Q: What does r2SCAN give for Rb3V5O14 (P31m)?
A: The volume of the unit cell (22 atoms) is 349.4 Å³.

Task: estimate the r2SCAN result for FeMnS3 (P21/m, #11) (remark: doubtful).
Answer: unit cell volume (10 atoms) 171.7 Å³

Task: estimate the rev-vdW-DF2 result for SnBaCs2Br2Cl4 (I4/mmm, #139).
Answer: unit cell volume (20 atoms) 827.5 Å³ and volume per atom 41.38 Å³

Task: estimate the PBEsol result for Hg7Al (Fm-3m).
Answer: volume of the unit cell (Z = 4) 719.1 Å³

Task: estimate the r2SCAN+rVV10 result for K3TmBi2S6 (C2/m).
Answer: volume of the conventional unit cell (24 atoms) 625.9 Å³

Q: What does PBEsol give for SnCs2Cl5I (I4mm, #107)?
A: The unit cell volume is 602.2 Å³ and the number of atoms in the cell is 18.

Q: What does PBEsol, at 300 K with vibrations, on the crystal relaxed again in that give for Cs (cesium) (Im-3m, #229)?
A: The cell volume is 231.9 Å³, the number of atoms in the cell is 2 and the volume per atom is 116.0 Å³.

Q: What does HSE06 give for Nd3NS3 (Pnma, #62)?
A: The cell volume is 649.0 Å³ and the number of atoms in the cell is 28.